Fm-3m HfB12(100) on P21/c La2SiO5(100)
functional: r2SCAN+rVV10
d_min (film–substrate): 1.44 Å
interface dipole: 2.44 eV

LaUO2Cl2 [P4mm], at 600 K
functional: r2SCAN+U
a-axis lattice thermal conductivity of a single 100 nm grain: 2.1 W/m-K
κ_L along b in a single 100 nm grain: 2.1 W/m-K
lattice thermal conductivity along the c axis within a single 100 nm grain: 0.73 W/m-K

monoclinic Sr6AsN [C2/m], -2% strain applied along the [100] axis
functional: CHGNet 0.3.0 (machine-learned potential)
lowest zone-center optical phonon frequency (negative if imaginary): 34.48 cm-1

monoclinic InCuY [C2/m]
functional: r2SCAN+rVV10
ΔE_f: -0.46 eV atom⁻¹

orthorhombic Zn3HgTe4 [Pmn21], substitutional aluminum impurity at the zinc site, 2a site at (0, 0.83, 0.5)
functional: hybrid DFT (HSE06)
(0/+) defect level above the top of the valence band: 1.63 eV
donor ionization energy (0/+): 0.01 eV
acceptor ionization energy (-/0): 1.63 eV
(-/0) defect level below the bottom of the conduction band: 0.01 eV

orthorhombic MgAgNaI4 [Imma]
functional: r2SCAN+rVV10
V_zz(Mg): -0.81 ×10²¹ V/m²
quadrupole asymmetry parameter for magnesium: 0.22
Mg quadrupolar coupling magnitude: 3.91 MHz
highest NQR transition frequency for Mg: 1.16 MHz

tetragonal In5IrHf [P4/mmm]
functional: DFT (r2SCAN)
lattice parameter along the a axis: 4.583 Å
unit-cell parameter c: 7.234 Å
density ρ: 10.33 g/cm³
mean nearest-neighbour distance: 2.847 Å

rhombohedral Rh3Tl2LiF12 [R-3m]
functional: r2SCAN shifted to the HSE06 gap
direct optical absorption onset E_onset at 1 μm⁻¹: 3.64 eV
computed blueshift of the absorption onset from the bandgap: 0.18 eV
direct optical absorption onset E_onset at 10 μm⁻¹: 3.86 eV
linear absorption coefficient (direct transitions, 589 nm): 0.00 per μm
η_max of an ideal 0.5 μm thick solar cell (direct transitions only): 0.8 %

orthorhombic Ir5Ba6O16 [Cmce]
functional: DFT (r2SCAN)
magnetic moment per atom: 0.04 Bohr magnetons per atom

triclinic Nb3Ba7O15 [P1]
functional: r2SCAN shifted to the HSE06 gap
long-wavelength limit of the optical refractive index n_∞: 2.01
electronic contribution to the dielectric constant: 4.06
refractive index at 589 nm: 2.09
optical anisotropy Δn in the long-wavelength limit: 0.082
Δn at 589 nm: 0.141
direct optical absorption onset E_onset at 1 μm⁻¹: 2.32 eV

In2O3 [Pbcn]
functional: DFT (r2SCAN)
V_zz(In): 6.24 ×10²¹ V/m²
quadrupole asymmetry parameter for indium: 0.47
In quadrupolar coupling magnitude: 116 MHz
highest NQR transition frequency for In: 19.1 MHz

hexagonal NiLa2As2 [P63/mmc]
functional: DFT (r2SCAN)
cell volume per atom: 24.1 A^3/atom